DFT results

At the BLYP level, RbNaCdTe2 (Cm) (remark: doubtful: it includes the strain energy of another functional's geometry) shows a configurational energy (I-4m2 ordering taken as zero) of 14.63 meV atom⁻¹. At the optB88-vdW level, CaPdAgSn2 (C2) (remark: doubtful: it includes the strain energy of another functional's geometry) shows a configurational energy (I-4m2 ordering taken as zero) of -32.03 meV atom⁻¹.